According to DFT-PBEsol, FeCo2Ni in I-4m2 (-0.8% biaxial strain in the (001) plane) (remark: doubtful) has an average in-plane normal stress (+ tensile, − compressive) of -2.244 GPa.